Formula  Space group  System  Method  Result
Sc8Ru2Al  No. 44  -  r2SCAN  shear modulus of elasticity 27.0 GPa; Young's modulus E 72.9 GPa; Poisson ratio (ν) 0.35; theoretical density 4.26 g cm⁻³; hydrostatic bulk modulus 82.4 GPa
Zr2Ga2Al  No. 43  -  r2SCAN  Ga–Al nearest-neighbor distance 2.54 Å; Zr–Ga nearest-neighbor distance 2.83 Å
LaLu15Zr16O56  C2  -  r2SCAN  magnetic moment per atom 0.00 μ_B/atom
tetragonal tungsten bronze Sr3Nb5O15  -  -  PBEsol+DMFT at 600 K, paramagnetic  ratio of the DMFT effective mass to the band mass 1.10; Sommerfeld parameter γ per f.u. in dynamical mean-field theory (DMFT) 9.1 mJ/(mol K²); instantaneous local moment (DFT+DMFT) 1.373 μB; long-lived local magnetic moment (DMFT) 0.08 μB; DMFT spectral gap in the paramagnetic state 0.0 eV
Ti8Ta  No. 139  -  r2SCAN  unscreened free-electron (Drude) plasma energy 4.98 eV; minimum unscreened plasma energy over polarizations 4.90 eV; lowest volume plasmon energy Ep 17.80 eV; plasmonic quality factor −ε1/ε2 at 633 nm 0.05; αs (opaque sample) 40 %; daylight transmission at 10 nm thickness 26 %
Y4GeAs2Se  P2/m  -  r2SCAN  absorptive part of the interband relative permittivity at 0.5 eV 19; absorptive part of the interband relative permittivity at 0.75 eV 16; absorptive part of the interband relative permittivity at 1 eV 12; absorptive part of the interband relative permittivity at 1.25 eV 11; absorptive part of the interband relative permittivity at 1.5 eV 9.8; absorptive part of the interband relative permittivity at 2 eV 9.1
Y3Pt2Au  No. 65  -  r2SCAN  optical dielectric constant (real part, 633 nm) -1.7; ε2 at 633 nm 7.7
Pd3Cu4Au  No. 123  -  r2SCAN  unscreened free-electron (Drude) plasma energy 5.83 eV; minimum unscreened plasma energy over polarizations 5.74 eV; plasmonic quality factor −ε1/ε2 at 633 nm 0.58; αs (opaque sample) 33 %; daylight transmission at 10 nm thickness 28 %; bandwidth of hyperbolic dispersion 0.00 eV
Y2Ni4PdGa3  No. 115  -  r2SCAN  average QTAIM atomic volume of Y 15.1 Å3; average QTAIM atomic volume of Ni 15.6 Å3; average QTAIM atomic volume of Pd 19.0 Å3; average QTAIM atomic volume of Ga 16.0 Å3
Ni2PaTeO8  Cmmm  -  r2SCAN+U  worst-axis ρ0λ 96.3 ×10⁻¹⁶ Ω m²; spin polarisation of the current 97 %
LaNiRhSn2  No. 129  -1.5% isotropic strain within the (001) plane  MS1  calculated bandgap 0.00 eV
2H-tungsten telluride  -  neutral V_W center, in the tungsten-rich limit  r2SCAN+rVV10  formation energy before relaxation 3.60 eV; change in net magnetisation 4 μB
Pm-3n W(111) on R-3m Ba2NF(0001)  -  -  r2SCAN+rVV10  shortest nearest-neighbor distance across the interface 2.03 Å; interfacial dipole 1.86 eV
In2Ga4Te5Se  Cm  sheet, 1 layer  rVV10  cleavage energy 0.33 J m-2
NbMnP  No. 189  -  r2SCAN  electric field gradient Vzz at Nb -4.07 ×10²¹ V/m²; η of the EFG at Nb 0.91; size of the Nb NMR quadrupolar coupling CQ 31.5 MHz; Nb NQR frequency ν_NQR (highest line) 4.88 MHz; electric field gradient Vzz at Mn -0.82 ×10²¹ V/m²; η of the EFG at Mn 0.52
HfTiMnIr  No. 216  -  r2SCAN  DOS at the Fermi level 0.17 per eV per atom
Na3OsO4  No. 13  -  r2SCAN  Os–O nearest-neighbor distance 1.91 Å; Na–O nearest-neighbor distance 2.26 Å
Ir3Te4Se2  No. 12  -  r2SCAN  average QTAIM atomic volume of Ir 19.6 Å3; average QTAIM atomic volume of Te 24.9 Å3; average QTAIM atomic volume of Se 22.5 Å3
Ag14AlSn  Amm2  -  r2SCAN  V/N 17.6 A^3/atom
Hf2CoZn  No. 123  -  r2SCAN  absorption cross section per particle volume (C_abs/V) for a small sphere immersed in water, 400 to 700 nm 13 μm²/μm³; absorption cross section per particle volume (C_abs/V) for a small sphere immersed in water, 700 to 1350 nm 5.1 μm²/μm³
AgCd2InSe4  No. 121  Y_Cd center, at the defect's most favorable μ limit  r2SCAN+rVV10 with HSE06 band edges  E_form (EF at midgap) 0.88 eV
SnGe7  No. 215  dilute B_Ge center  r2SCAN  solution enthalpy at the solid solubility limit 1.04 eV; volume difference relative to the pure host -23.9 Å³ per solute atom
TlBi(CO3)2  No. 15  -  r2SCAN  E_form -1.36 eV/atom
PtSe2(0001) deposited on MoO3(100)  -  -  r2SCAN+rVV10  shortest nearest-neighbor distance across the interface 3.06 Å; interfacial dipole -1.73 eV